{"compound": "orthorhombic LiVO2(TeO3)", "space_group": "P212121", "system": "antisite Te on the vanadium sublattice (Te_V)", "method": "r2SCAN with HSE06 band edges", "luminescence band width at 300 K for capture of an electron by the defect with charge 0 [eV]": 0.71}
{"compound": "tetragonal La2HgO2S2", "space_group": "P42/nmc", "method": "r2SCAN meta-GGA", "average net Bader charge per La atom [e]": 2.07, "average net Bader charge per Hg atom [e]": 0.49, "average net Bader charge per O atom [e]": -1.33, "average net Bader charge per S atom [e]": -0.98}
{"compound": "rhombohedral Ba-Pd-Ag compound Ba3Pd2Ag", "space_group": "R-3c", "method": "r2SCAN meta-GGA", "Ba 5p electron count per atom (filled states)": 6.0, "barycentre of the filled part of the Ba 5p band referenced to the Fermi energy [eV]": -14.32, "Pd 4d electron count per atom (filled states)": 9.6, "barycentre of the filled part of the Pd 4d band referenced to the Fermi energy [eV]": -2.77, "Ag 4d electron count per atom (filled states)": 9.9, "barycentre of the filled part of the Ag 4d band referenced to the Fermi energy [eV]": -5.18}
{"compound": "tetragonal Ta-Nb-W compound Ta4Nb4W", "space_group": "I4/mmm", "method": "r2SCAN meta-GGA", "V/N [Å³/atom]": 17.7}
{"compound": "hexagonal Re-Be compound ReBe2", "space_group": "P63/mmc", "method": "r2SCAN meta-GGA", "elastic tensor component C11 [GPa]": 508, "elastic tensor component C12 [GPa]": 119, "elastic tensor component C13 [GPa]": 133, "elastic tensor component C33 [GPa]": 506, "elastic tensor component C44 [GPa]": 190}
{"compound": "GeOSe", "space_group": "P-4", "method": "r2SCAN meta-GGA", "hole effective mass in the ab plane [m_0]": 0.84, "c-axis hole effective mass [m_0]": 19}
{"compound": "tetragonal Sr2Cu2MgO2Se2", "space_group": "I4/mmm", "method": "r2SCAN+D3(BJ)-ATM", "lowest zone-center optical phonon frequency (negative if imaginary) [cm-1]": 39.15, "orientationally averaged electronic relative permittivity ε_r,∞": 5.983, "zero-frequency electronic refractive index (directional average)": 2.446}
{"compound": "SrGaGe", "space_group": "P63/mmc", "system": "(10-14) surface", "method": "RPBE", "RPBE-calculated nitrogen adsorption energy ΔE_N* [eV]": 0.42}
{"compound": "bilayer with AlOCl on top of MoSi2N4", "method": "HSE06 with r2SCAN's spin-orbit shift", "calculated bandgap of MoSi2N4 [eV]": 2.40, "calculated bandgap of AlOCl [eV]": 7.51}
{"compound": "monoclinic RaAu2(SO4)4", "space_group": "C2/m", "method": "r2SCAN meta-GGA", "Au 5d electron count per atom (filled states)": 8.9, "barycentre of the filled part of the Au 5d band referenced to the valence band edge E_v [eV]": -3.41, "S 3p electron count per atom (filled states)": 1.2, "barycentre of the filled part of the S 3p band referenced to the valence band edge E_v [eV]": -6.16, "O 2p electron count per atom (filled states)": 4.8, "barycentre of the filled part of the O 2p band referenced to the valence band edge E_v [eV]": -3.08}
{"compound": "rhombohedral W-Ru compound WRu", "space_group": "R3", "system": "on the lattice of WMo", "method": "HSE06 hybrid DFT", "electronic DOS in a window of about ±0.2 eV centered on the Fermi energy [states/eV per atom]": 0.631}
{"compound": "monoclinic YSbS3", "space_group": "P21/m", "system": "substitutional N impurity at the S site (NS), site 2e at 0.46 0.25 0.33", "method": "r2SCAN+rVV10 with HSE06 band edges", "number of unpaired electrons in the +2 charge state": 1, "number of unpaired electrons in the +1 charge state": 0.00, "number of unpaired electrons in the -1 charge state": 0.00}